crystal & symmetry & theory & result \\
\hline
Ba5Cu42P10 & P4/mmm & r2SCAN meta-GGA & volume of the conventional unit cell 850.4 Å³; number of formula units Z 1; volume per atom 14.92 Å³ \\
NiCu8 & I4/mmm & PET-OMat-S (machine-learned potential) & volume of the conventional unit cell 209.6 Å³; number of atoms in the cell 18 \\
Ba2CuFe2P4 & Ibam & DFT (PBE) & volume of the conventional unit cell 765.4 Å³; number of formula units Z 4 \\
TaMnAl10 & P312 & DFT (PBEsol) & volume of the conventional unit cell (12 atoms) 181.2 Å³ \\
Ba2H2ICl & P4mm & r²SCAN+rVV10 & volume of the conventional unit cell 159.9 Å³; number of formula units Z 1; volume per atom 26.65 Å³ \\
Bi2CdS4 & Pnma & r²SCAN+rVV10 & volume of the conventional unit cell 674.2 Å³; number of formula units Z 4 \\
Ru2Ni3Al5 & Cmmm & PET-OMat-S (machine-learned potential) & volume of the conventional unit cell (20 atoms) 253.8 Å³ \\
L12 MgAg3 & - & EAM (force field) & volume of the conventional unit cell (Z = 1) 72.68 Å³ \\